| Formula | Symmetry | Method | Maximum ρλ over the transport axes [×10⁻¹⁶ Ω m²] |
|---|---|---|---|
| tetragonal Hg₃BaSb | #107 | r2SCAN+rVV10 | 59.4 |
| tetragonal ZnCu₃Pd₄ | #139 | DFT-r2SCAN | 13.6 |
| ScCo2B2 | I4/mmm | DFT-r2SCAN | 12.3 |
| tetragonal Cu₂Ba₃ | #127 | DFT-r2SCAN | 43.6 |